Simulation summary

Calculations on Rb$_3$NbO$_4$ (space group I$\bar{4}$2m, #121) (+4.5% biaxial strain parallel to (100), zero out-of-plane strain) with evGW0@r²SCAN yield a theoretical direct band gap of 5.124 eV.
Calculations on a self-trapped electron in Rb5LiO2Te (space group P4/mmm) with r²SCAN+rVV10 (remark: no self-trapped carrier was found) yield a polaron self-trapping energy of 0.00 eV.
Calculations on BaF2 (space group P4/nmm) (-1.5% uniaxial strain along [110], other dimensions held) with HSE06+BSE yield a binding energy E$_b$ of the lowest-energy direct exciton of 1.115 eV, an excitation energy of the lowest-lying bright excitonic state of 7.359 eV and an index of refraction at 589 nm (excitons included) of 1.663. In experiments on unstrained BaF2 (Fm-3m), the refractive index is 1.47 (at 800 nm).
Calculations on Ca3NiSn3 (space group C2/m) with r²SCAN+rVV10, from the optical spectrum yield a Drude plasma frequency of 2.86 eV.
With r²SCAN with spin–orbit coupling, we obtain for negative charge carriers (e⁻) in SnGeTe$_2$ (space group Pm, #6) (remark: The undoped crystal's own electrons and holes change the coefficient by 10 μV/K or more up to 10¹⁸ per cm³ at 300 K, up to 10¹⁹ at 600 K and up to 10²⁰ at 900 K, and the second set's often at heavier doping and lower temperature too. Those values, of which some even have their sign reversed, hang on the gap, and on giving electrons and holes the same relaxation time. r2SCAN usually makes a gap too narrow. HSE06 gives these bands a gap of 0.16 eV) a S at carrier concentration 1e+19 cm⁻³ and T = 900 K of -47 uV/K, a S at carrier concentration 1e+20 cm⁻³ and T = 900 K of -238 uV/K and a S at carrier concentration 1e+21 cm⁻³ and T = 900 K of -151 uV/K.
Calculations on SrCa$_2$Ag$_2$Ge$_2$ (space group R$\bar{3}$m, #166) with r²SCAN yield a V/N of 25.4 Å3/atom.
Calculations on the (1 1 1) face of HfZrO$_4$ (space group P4/nbm, #125) (outermost layer O, subsurface 2 O, from the bulk band edges) with HSE yield an E$_{vac}$ − E$_{VBM}$ of 8.25 eV.
With r²SCAN+rVV10, we obtain for Cs$_2$Gd$_2$Bi$_2$S (space group I4/mmm, #139) a magnitude of the Gd quadrupole coupling constant of 497 MHz, a highest pure quadrupole resonance frequency of gadolinium of 286 MHz, a main component V$_{zz}$ of the EFG tensor at Bi of -6.75 ×10²¹ V/m², a quadrupole asymmetry parameter for bismuth of 0.00, a magnitude of the Bi quadrupole coupling constant of 68.9 MHz and a highest pure quadrupole resonance frequency of bismuth of 11.5 MHz.
With GGA-PBEsol, we obtain for B7N5P2 (space group R3m) (-0.75% biaxial strain in the (11-20) plane) a V/N of 7.2 Å3/atom.
With r²SCAN+rVV10, we obtain for Cs$_2$PuSe$_3$ (space group C2/c, #15) a V/N of 40.0 Å3/atom.
Calculations on MnIr$_5$ (space group C2/m, #12) with r²SCAN yield a total magnetic moment per atom of 0.00 Bohr magnetons per atom.
With r²SCAN, we obtain for Ca$_8$Pd$_2$Sb (space group C2/m, #12) a formation energy per atom of -0.49 eV/atom.